Calculations on Pb2ZrTiO6(110) [perovskite (100)] on KMgF3(100) with r2SCAN+rVV10 yield a W_sep of 1.49 J m⁻² and a d_min (film–substrate) of 2.17 Å.
With HSE06+SOC, we obtain for hole-type charge carriers in cesium rubidium yttrium fluoride Cs2RbYF6 (space group Fm-3m) a S at carrier concentration 1e+18 cm⁻³ and T = 900 K of 932 uV/K, a S at carrier concentration 1e+19 cm⁻³ and T = 900 K of 734 uV/K, a S at carrier concentration 1e+20 cm⁻³ and T = 900 K of 536 uV/K and a S at carrier concentration 1e+21 cm⁻³ and T = 900 K of 338 uV/K.
With DFT (r2SCAN), we obtain for the Zr-Ni-Sn compound Zr5NiSn3 (space group P6_3/mcm) a density of states at the Fermi energy of 0.89 per eV per atom.
Calculations on the lanthanum aluminum chromium sulfide La2AlCrS6 (space group P2_1/c) with DFT (r2SCAN) yield an elastic constant C11 of 112 GPa, an elastic constant C12 of 68.2 GPa, an elastic constant C13 of 64.5 GPa, an elastic constant C22 of 121 GPa, an elastic constant C23 of 64.6 GPa and an elastic constant C33 of 152 GPa.
Calculations on Bi2In2Sb2Te9 (space group Cm) with MS1 (remark: doubtful: it includes the strain energy of another functional's geometry) yield a formation energy of -0.18 eV per atom.
Calculations on V2AuC (space group R3m) with DFT-PBEsol yield a density of electronic states g(E) within roughly 0.2 eV on either side of the Fermi level of 0.616 states/eV per atom, a Fermi-surface average of v_F of 3.061 10⁵ m/s, a shear modulus (VRH average) of 94.51 GPa, an E_VRH of 246.8 GPa, an elastic stiffness constant C11 of 361.3 GPa and an elastic stiffness constant C12 of 127.7 GPa.
Calculations on chalcopyrite ZnGeSb2 (at 600 K) with r2SCAN+rVV10 yield a cubic-to-harmonic force ratio in percent at classical thermal displacements of 25, a percentage share of four-phonon interactions in the scattering of heat-conducting phonons of 24 and a tunnelling contribution as a percentage of thermal conductivity of 2.
Calculations on Sc4Sb2PS (space group P2/m) with DFT (r2SCAN) yield a DOS at E_F with SOC of 0.32 per eV per atom.